Simulation summary

| crystal | symmetry | functional | result |
|---|---|---|---|
| cubic Ti3Ga2N | P4_132, no. 213 | GGA-PBEsol | Poisson's ratio (Voigt–Reuss–Hill average) 0.238; longitudinal wave speed cL in a polycrystal 7.088 km s⁻¹; isotropic aggregate VS 4.154 km s⁻¹; θD from elastic constants 582.8 K |
| trigonal In3TiSe3S2 | P-3, no. 147 | r2SCAN+rVV10 | volume 26.7 Å3/atom |